First-principles data

Bi6ZrO12 (R-3) by r²SCAN -> magnetization M 0.10 μB per atom
AgCu3I4 (Pnma), H interstitial (H(i)) by r²SCAN, against HSE06's band edges -> donor transition level below the conduction band minimum 2.37 eV, acceptor level position above E_v 1.14 eV, ionization energy of the deepest defect level, measured from the nearer band edge 1.14 eV, ΔE_form(H_i, q = +1) at the VBM 1.39 eV